Crystal, Space group, Case, Functional, Remark, Result
Y2CaO4, Fd-3m, H_i center, the study of a defect in DD-RSH-CAM (with r2SCAN's lattice and size correction), -, "DD-RSH-CAM donor ionization energy 2.05 eV; defect acceptor level above the VBM (DD-RSH-CAM) 5.28 eV; depth of the deepest CTL from the closest band edge (DD-RSH-CAM functional) 2.05 eV; E_f(H_i⁺) at the VBM (DD-RSH-CAM, relative to H2 gas) -3.21 eV"
LiKS, P4/nmm, Vac_S center, the study of a defect in DD-RSH-CAM (with r2SCAN's lattice and size correction), -, DD-RSH-CAM donor ionization energy 1.74 eV; depth of the deepest CTL from the closest band edge (DD-RSH-CAM functional) 2.42 eV
InS, I4/mmm, Ga_i center, a hydrogen-like model (on r2SCAN's band mass), a hydrogen-like estimate, DD-RSH-CAM donor ionization energy 0.00 eV; depth of the deepest CTL from the closest band edge (DD-RSH-CAM functional) 0.01 eV